Calculated properties

r²SCAN predicts that BaAlO3 (space group Pm-3m) has a density of states within about 0.2 eV of the Fermi energy of 0.972 states/eV per atom, a Hill-averaged shear modulus G_H of 65.26 GPa, a Young's modulus (Voigt–Reuss–Hill average) of 171.7 GPa, a C11 of 224.0 GPa, a C12 of 120.2 GPa and a C44 of 76.07 GPa.
HSE06 gives a neutral rubidium interstitial in Rb2LiCdF6 (space group Fm-3m) (relative to the pure elements, supercell of 40 atoms) (remark: doubtful: it includes the strain energy of another functional's geometry) an E_f of -2.11 eV.
r²SCAN+rVV10 predicts that Ga4GeSb2Se (space group I-42m) has a specific heat c_v at 298 K of 0.280 J g⁻¹ K⁻¹.
r²SCAN gives half-Heusler YPdSb (at 600 kelvin) a phonon frequency at 50% of cumulative κ_lat (grain size 100 nm) of 76 cm⁻¹ and a phonon frequency at 90% of cumulative κ_lat (grain size 100 nm) of 127 cm⁻¹.
r²SCAN+SOC predicts that W3MoSe4S4 (space group P3m1) (remark: The undoped crystal's own electrons and holes change the coefficient by 10 μV/K or more up to 10¹⁹ per cm³ at 900 K, and the second set's often at heavier doping and lower temperature too. Those values hang on the gap, and on giving electrons and holes the same relaxation time. r2SCAN usually makes a gap too narrow. HSE06 gives these bands a gap of 0.95 eV) has an a-axis electrical conductivity per relaxation time σ/τ of the undoped material at 600 K of 0.0076 ×10¹⁸ per Ω m s and an a-axis electrical conductivity per relaxation time σ/τ of the undoped material at 900 K of 0.13 ×10¹⁸ per Ω m s.
r²SCAN predicts that MgCuAu6 (space group P4/mmm) has a density of states at the Fermi energy of 0.31 per eV per atom.
HSE06+D3 predicts that C4O2Se4 (space group P21/c) has a lattice parameter a of 4.194 angstrom, a cell length b of 12.20 angstrom, a cell parameter along the c axis of 8.034 angstrom, a D_calc of 3.218 g/cm³, a mean nearest-neighbour distance of 1.500 angstrom and a conventional unit cell angle β of 96.03 deg.
HSE06 predicts that Hf4GaS8 (space group F-43m) has a density of states within about 0.4 eV of the Fermi energy of 0.336 states/eV per atom, a Hill-averaged shear modulus G_H of 22.17 GPa, a Young's modulus (Voigt–Reuss–Hill average) of 55.81 GPa, a C11 of 66.49 GPa, a C12 of 24.56 GPa and a C44 of 23.01 GPa.